First-principles data

We ran r²SCAN+SOC on mobile holes (h⁺) in YAgSe₂ (P-42₁m, tetragonal) and found that its maximum power factor divided by relaxation time at 300 K is 6.8 ×10¹⁰ W/(m K² s), its maximum power factor divided by relaxation time at 600 K is 24 ×10¹⁰ W/(m K² s) and its maximum power factor divided by relaxation time at 900 K is 45 ×10¹⁰ W/(m K² s).
We ran r²SCAN+SOC on conduction electrons in SrAg₂O₂ (I4₁/amd, tetragonal) and found that its maximum power factor divided by relaxation time at 300 K is 6.2 ×10¹⁰ W/(m K² s), its maximum power factor divided by relaxation time at 600 K is 15 ×10¹⁰ W/(m K² s) and its maximum power factor divided by relaxation time at 900 K is 25 ×10¹⁰ W/(m K² s).
When holes in Sn3F8 (P21/c) is calculated with HSE06+SOC, the maximum power factor divided by relaxation time at 300 K is 10 ×10¹⁰ W/(m K² s), the maximum power factor divided by relaxation time at 600 K is 17 ×10¹⁰ W/(m K² s) and the maximum power factor divided by relaxation time at 900 K is 20 ×10¹⁰ W/(m K² s).
When conduction electrons in HgZn₂S₃ (Fdd2, orthorhombic) is calculated with HSE06+SOC, the maximum power factor divided by relaxation time at 300 K is 1.7 ×10¹⁰ W/(m K² s), the maximum power factor divided by relaxation time at 600 K is 4.5 ×10¹⁰ W/(m K² s) and the maximum power factor divided by relaxation time at 900 K is 8.1 ×10¹⁰ W/(m K² s).
We ran r²SCAN+SOC on electrons in Li2HfO3 (C2/c) and found that its maximum power factor divided by relaxation time at 300 K is 9.8 ×10¹⁰ W/(m K² s), its maximum power factor divided by relaxation time at 600 K is 28 ×10¹⁰ W/(m K² s) and its maximum power factor divided by relaxation time at 900 K is 47 ×10¹⁰ W/(m K² s).